DFT results

PET-OMat-S (machine-learned potential) gives Mn2Ir3Ge (P63/mmc) (remark: not the ground state; without LO-TO splitting) a top zone-centre optical mode of 323 cm-1.

PBEsol+DMFT at 600 K with a fixed double counting predicts that Pd₉Ni₂MgTe₂ (P4mm, No. 99) has a magnetic-ion contribution to the states at the poorer edge of the DMFT gap (0 if there is no gap or a wide band sets it) of 0.00 %.

r²SCAN+U predicts that Mn₃Sr₄Ge₃O₁₅ (P6₃/m, No. 176) has a Ge–O nearest-neighbor distance of 1.75 Å, a Mn–O nearest-neighbor distance of 1.91 Å and a Sr–O nearest-neighbor distance of 2.48 Å.

DFT-r2SCAN gives Zn₅Pd₆Sc (Cmmm, No. 65) a second-order elastic constant C44 of 77.0 GPa, a second-order elastic constant C55 of 69.0 GPa and a second-order elastic constant C66 of 77.6 GPa.

r²SCAN+rVV10 gives C₁₂H₃₀N₄O₄ (P1̄, No. 2) a H–O nearest-neighbor distance of 0.98 Å, a H–N nearest-neighbor distance of 1.01 Å, a C–H nearest-neighbor distance of 1.09 Å and a C–O nearest-neighbor distance of 1.27 Å.

DFT-r2SCAN predicts that Zn₂AgMgY₄ (R3̄m, No. 166) has a volume per atom of 24.0 Å³ per atom.

r²SCAN+rVV10 predicts that AuIr₃La₈Te₄ (R3̄m, No. 166) has a dip position in the reflection spectrum of 720 nm and a R_min at the reflectivity dip of 23 %.

DFT-PBEsol predicts that NbNa₃Se₄ (I4̄3m, No. 217) has a wavenumber of the lowest-lying optical phonon at the Brillouin zone centre (negative if imaginary) of 67.80 cm-1 and a signed birefringence (nε − nω) of 0.000.

DFT-r2SCAN predicts that IrZnBa₃O₆ (C2/c, No. 15) (remark: may be too low, without LO-TO splitting) has an upper limit of the phonon spectrum of 622 cm-1.

DFT-r2SCAN predicts that GaNiV₆ (Pm3̄, No. 200) has an average V Bader charge of 0.44 e, an average Ni Bader charge of -1.44 e and an average Ga Bader charge of -1.20 e.

DFT-HSE06 gives Y₂SbTe (P4/mmm, No. 123) an elastic stiffness coefficient c13 of 16.26 GPa, an elastic stiffness coefficient c33 of 171.7 GPa, an elastic stiffness coefficient c44 of 24.59 GPa, a Voigt-Reuss-Hill Poisson ratio ν_VRH of 0.254, a longitudinal sound velocity vl (polycrystalline) of 4.421 km/s and a vt (polycrystal) of 2.541 km/s.

DFT-PBEsol gives In₄Au₃AgO₈ (R3̄m, No. 166) an E_form of -1.03 eV/atom.

DFT-r2SCAN gives Au₅AgPd₆ (P2/m, No. 10) an average Pd Bader charge of 0.04 e, an average Ag Bader charge of 0.23 e and an average Au Bader charge of -0.10 e.

r²SCAN+U gives MnIn2SnO6 (R3) a distance to the convex hull of 17 meV atom⁻¹, a density of 6.69 g/cm³ and an E_form (SOC) of -1.940 eV/atom.

DFT-r2SCAN predicts that SrNF (C2/m, No. 12) has a number of electrons in occupied 2p states per N atom of 3.8, a centre of gravity of the occupied N 2p states with respect to the top of the valence band of -5.19 eV, a number of electrons in occupied 2p states per F atom of 5.8 and a centre of gravity of the occupied F 2p states with respect to the top of the valence band of -6.19 eV.

DFT-r2SCAN predicts that Ni₅YB₂ (Immm, No. 71) has an ε1 at 633 nm of -9.1 and an Im(ε) at 633 nm of 23.

DFT-HSE06 predicts that Al₆GaBN₈ (P3m1, No. 156) has a volume per atom of 10.0 Å³ per atom.

r²SCAN+rVV10 predicts that amorphous Si73Y27 oxynitride with 48% N (remark: a learned potential made the glass) has an electronic dielectric constant of 3.68 and a static dielectric constant of 10.7.

r²SCAN with HSE06 band edges gives interstitial Ta in Ta2Ni3S8 (Pbam) (in the growth that favours it most) (remark: further charges may be stable) a defect formation energy at the valence band maximum (q = +3) of 0.56 eV.

r²SCAN+rVV10 gives SnCrRbTe₃ (P2₁/m, No. 11) an average on-site plus induced spin moment μs per Cr of 3 μB.

DFT-r2SCAN predicts that BaOCNI (Pnma, No. 62) has an upper limit of the phonon spectrum of 2288 cm-1, a highest zone-center longitudinal optical phonon frequency of 2288 cm-1, a mean phonon frequency of 404 cm-1, a Debye temperature from the mean phonon frequency of 775 K, a max. phononic bandgap width of 919 cm-1 and an energy of zero-point lattice vibrations of 75.1 meV atom⁻¹.

DFT-r2SCAN predicts that SnGa₄Sb₂Te (I4̄2m, No. 121) has an E_form of -0.21 eV/atom.

BLYP predicts that PtTa₃B₄ (Pmmm, No. 47) (remark: doubtful: it includes the strain energy of another functional's geometry) has an E_form of -0.58 eV/atom.

DFT-r2SCAN predicts that Sn₆Ru₄Sc (I4̄2m, No. 121) has an electronic density of states near the Fermi level (within about 0.4 eV) of 0.571 states/eV per atom.